CuAlTeSe (space group Cc), Cu on Al's site, in the growth that favours it most by r2SCAN with HSE06 band edges (remark: further charges may be stable) -> E_form (E_F at midgap) 0.19 eV
YAG (yttrium aluminum garnet), Mo-for-Y substitution, at the chemical potential limit most favorable to the defect by r2SCAN with HSE06 band edges -> E_form (E_F at midgap) 1.16 eV
alpha-CaAlF5 (space group C2/c), La on Ca's site, in the growth that favours it most by r2SCAN with HSE06 band edges (remark: further charges may be stable) -> E_form (E_F at midgap) -0.93 eV
B-Ta2O5 (space group C2/c), Ce on Ta's site, in the growth that favours it most by r2SCAN with HSE06 band edges -> E_form (E_F at midgap) 1.54 eV
orthorhombic Y3ScO6 (space group Cmc21, #36), antisite Sc on the Y sublattice, 8b position, fractional coordinates 0.2, 0.39, 0.05, optimal growth conditions for forming the defect by r2SCAN with HSE06 band edges (remark: further charges may be stable) -> E_form (E_F at midgap) 0.31 eV
CaMgB14 (space group Imma), interstitial H, in the growth that favours it most by r2SCAN with HSE06 band edges -> E_form (E_F at midgap) 0.58 eV
stannite CuZn2GaS4, Si-for-Ga substitution, at the chemical potential limit most favorable to the defect by r2SCAN with HSE06 band edges -> E_form (E_F at midgap) 0.55 eV
orthorhombic PZT 20/80 (space group Cmm2, #35), N-for-O substitution, 8f site at (0.25, 0.35, 0.35), most favorable growth conditions for the defect by r2SCAN with HSE06 band edges -> E_form (E_F at midgap) 2.54 eV